DFT (PBEsol) gives Ca4LaTe5 (I4/mmm) a ΔE_f of -1.6 eV per atom. r2SCAN meta-GGA predicts that LaNiSb (P-6m2) has a ΔE_f of -1.0 eV per atom. DFT (PBEsol) gives Fr2CsHF2 (C2/m) a ΔE_f of -1.8 eV per atom. r2SCAN meta-GGA predicts that MgHf3O4 (Pm-3m) has a ΔE_f of -2.1 eV per atom. MS-PBEl gives CoIr3Sb4Te4 (R3) a ΔE_f of -0.4 eV per atom. WC gives ReCo2Si (Fm-3m) (remark: doubtful: it includes the strain energy of another functional's geometry) a ΔE_f of 0.0 eV per atom. r²SCAN+rVV10 predicts that Ra2PO2N2H (Pnma) has a ΔE_f of -1.9 eV per atom. r²SCAN+U+rVV10 predicts that Cu2Ga4O7 (C2/m) has a ΔE_f of -1.8 eV per atom. rVV10 predicts that CuTeBiSe (R3m) (remark: doubtful: it includes the strain energy of another functional's geometry) has a ΔE_f of 0.0 eV per atom. DFT-LDA gives CdSnAsSb (I2_12_12_1) a ΔE_f of 0.0 eV per atom. r2SCAN meta-GGA predicts that Ba3MnGe4Sb2 (Cmcm) has a ΔE_f of -0.6 eV per atom. r2SCAN meta-GGA gives K2CaZn2O4 (C2/m) a ΔE_f of -1.9 eV per atom.